{"formula": "carbon tetrafluoride", "sg": "I-43m", "xc": "hybrid DFT (HSE06)", "computed energy gap [eV]": 11.6}
{"formula": "β-Al0.75In0.25GaO3–β-Ga2O3 heterointerface grown on β-Al0.75In0.25GaO3(010)", "xc": "a dielectric-dependent hybrid with spin–orbit coupling", "remark": "this method failed a lab check: barrier for holes", "valence band offset ΔE_v (positive if lower in the second layer) [eV]": 0.020}